First-principles data

We ran r²SCAN+rVV10 on Cl1 Er2 H2 I3 (space group P3m1) (remark: 4f levels left out) and found that its energy above the convex hull is 14 meV/atom, its calculated density is 6.50 g/cm3 and its E_form (SOC) is -1.529 eV per atom.
When Fe1 Mg14 Ni1 O16 (space group P4/mmm) is calculated with r²SCAN+U, the energy above the convex hull is 10 meV/atom and the calculated density is 3.95 g/cm3.
When KNiPaS4 (space group P-1) is calculated with r2SCAN, the energy above the convex hull is 42 meV/atom, the atomisation energy per atom is 4.78 eV per atom, the calculated density is 4.42 g/cm3 and the E_form (SOC) is -1.402 eV per atom.
We ran r²SCAN+rVV10 on I10 Ru1 Y6 (space group P-1) and found that its energy above the convex hull is 0.0 meV/atom, its atomisation energy per atom is 4.18 eV per atom, its calculated density is 5.05 g/cm3 and its E_form (SOC) is -1.382 eV per atom.
When Co1 La4 Te1 (space group C2/c) is calculated with r2SCAN, the energy above the convex hull is 109 meV/atom, the atomisation energy per atom is 4.33 eV per atom, the calculated density is 6.33 g/cm3 and the E_form (SOC) is -0.541 eV per atom.
When Cr1 Cs1 P2 S6 Se1 (space group C2) is calculated with r²SCAN+rVV10, the energy above the convex hull is 1 meV/atom, the atomisation energy per atom is 3.70 eV per atom and the calculated density is 3.04 g/cm3.
We ran r²SCAN+rVV10 on Sr4SeBr6 (space group P42/nmc) and found that its energy above the convex hull is 50 meV/atom, its atomisation energy per atom is 4.13 eV per atom and its calculated density is 3.97 g/cm3.
When Ba1 Se3 Ta1 (space group P2₁/c) is calculated with r²SCAN+rVV10, the energy above the convex hull is 107 meV/atom, the atomisation energy per atom is 5.16 eV per atom, the calculated density is 6.71 g/cm3 and the E_form (SOC) is -1.425 eV per atom.
When C18H8Cl2CuI2N2O2 (space group P21/c) is calculated with r²SCAN+rVV10, the energy above the convex hull is 321 meV/atom, the atomisation energy per atom is 5.27 eV per atom, the calculated density is 2.48 g/cm3 and the E_form (SOC) is -0.053 eV per atom.
As measured, MnMoO4 (C2/m) has a density of 4.05 g/cm³. When wolframite-type MnMoO₄ is calculated with r²SCAN+U, the energy above the convex hull is 0.0 meV/atom and the calculated density is 5.20 g/cm3.
When Bi1 Mg2 Na2 P1 (space group P4mm) is calculated with r2SCAN, the energy above the convex hull is 46 meV/atom, the atomisation energy per atom is 2.48 eV per atom, the calculated density is 3.71 g/cm3 and the E_form (SOC) is -0.594 eV per atom.
We ran r²SCAN+rVV10 on Cl2 I1 N1 Y2 (space group C2/m) and found that its energy above the convex hull is 41 meV/atom, its atomisation energy per atom is 5.16 eV per atom, its calculated density is 3.95 g/cm3 and its E_form (SOC) is -2.231 eV per atom.